Na4Ag2AsP (Amm2, no. 38) / r2SCAN / electron effective mass 0.30 m_e
CsNaMg2Sb2 (P4mm, no. 99) / PBEsol / electron effective mass 0.14 m_e
TcH2Br6 (C2/c, no. 15) / r2SCAN+rVV10 / electron effective mass 23.00 m_e